Compound, Space group, System, Theory, Result
Rh3Zn2Si2, #166, -, r2SCAN meta-GGA, E above hull 72 meV atom⁻¹; cohesive energy Ec 4.70 eV/atom; N(EF) 0.45 per eV per atom; bare Sommerfeld coefficient 7.42 mJ/(mol K²); calculated density 8.37 g/cm^3
ordered Nb0.25Ta0.75, #71, at p = 8 GPa, PBEsol+DMFT, electronic specific heat coefficient 3.081 mJ/(mol K²)